First-principles data

## Ag2HfSe3 [Cmc21]
PBEsol results
ρ: 7.001 g cm⁻³
⟨d_NN⟩: 2.507 Å
a: 11.77 Å
lattice constant b: 7.231 Å
lattice constant c: 7.034 Å
average distance from the Hf site to its 4 nearest neighbors: 2.519 Å

## BaSe5Ti2 [R3m]
r²SCAN results
ρ: 5.18 g cm⁻³
energy relative to the most stable decomposition products: 23 meV/atom
cohesive energy (E_coh): 4.58 eV/atom
N(E_F): 0.04 per eV per atom

## beta-B4O7Sn
r²SCAN results
ρ: 4.44 g cm⁻³
energy relative to the most stable decomposition products: -1 meV/atom
cohesive energy (E_coh): 6.36 eV/atom
lab value: density = 4.44 g/cm³ (β, calculated from X-ray cell)

## CrFe4 [Fmmm]
r²SCAN results
ρ: 7.92 g cm⁻³

## PbSe2Tl [R-3m]
rev-vdW-DF2 results
ρ: 8.27 g cm⁻³
energy relative to the most stable decomposition products: 32 meV/atom
N(E_F): 0.63 per eV per atom

## As4HfO20Sc4Si [Imma]
r²SCAN results
ρ: 4.89 g cm⁻³
energy relative to the most stable decomposition products: 22 meV/atom
cohesive energy (E_coh): 5.83 eV/atom

## LiAl7V5S16 [P1]
r2SCAN+rVV10 results
ρ: 3.05 g cm⁻³
energy relative to the most stable decomposition products: 49 meV/atom
cohesive energy (E_coh): 4.78 eV/atom

## Ni4GeSi [Pmn21]
revTPSS results
ρ: 8.47 g cm⁻³
N(E_F): 0.51 per eV per atom